First-principles data

1. cubic Al2Ni in #225: PET-OMat-S (machine-learned potential) unit-cell volume (12 atoms) 182.9 Å³
2. monoclinic Ca2O2F2 in #12: r2SCAN+rVV10 cell volume V 154.8 Å³, number of formula units Z 2, volume per atom 12.90 Å³
3. willemite-II Si3N4 in I-43d: PBE+D3(BJ) unit cell volume 268.5 Å³, number of atoms in the cell 28
4. cubic InAu3 in #225: DFT-r2SCAN cell volume V (16 atoms) 296.6 Å³